{"compound": "Ca₂AgAtO₆", "space_group": "R3", "method": "r²SCAN", "plasma frequency [eV]": 0.40, "rms Fermi velocity [×10⁵ m/s]": 1.39, "resistivity times mean free path [×10⁻¹⁶ Ω m²]": 515, "lowest plasma frequency [eV]": 0.37, "highest plasma frequency [eV]": 0.45, "resistivity times mean free path along best axis [×10⁻¹⁶ Ω m²]": 407}
{"compound": "NiCu₃", "space_group": "I4/mmm", "method": "r²SCAN", "plasma frequency [eV]": 4.91, "rms Fermi velocity [×10⁵ m/s]": 5.56, "resistivity times mean free path [×10⁻¹⁶ Ω m²]": 12.7, "lowest plasma frequency [eV]": 4.64, "highest plasma frequency [eV]": 5.04, "resistivity times mean free path along best axis [×10⁻¹⁶ Ω m²]": 12.0}
{"compound": "Ti₆MnSb₂", "space_group": "P6̄2m", "method": "r²SCAN", "plasma frequency [eV]": 1.91, "rms Fermi velocity [×10⁵ m/s]": 1.89, "resistivity times mean free path [×10⁻¹⁶ Ω m²]": 27.7, "lowest plasma frequency [eV]": 0.99, "highest plasma frequency [eV]": 3.00, "resistivity times mean free path along best axis [×10⁻¹⁶ Ω m²]": 11.7}
{"compound": "Ba₈PdPt₂Au", "space_group": "P2/m", "method": "r²SCAN", "plasma frequency [eV]": 1.86, "rms Fermi velocity [×10⁵ m/s]": 3.72, "resistivity times mean free path [×10⁻¹⁶ Ω m²]": 55.5, "lowest plasma frequency [eV]": 1.78, "highest plasma frequency [eV]": 1.92, "resistivity times mean free path along best axis [×10⁻¹⁶ Ω m²]": 52.0}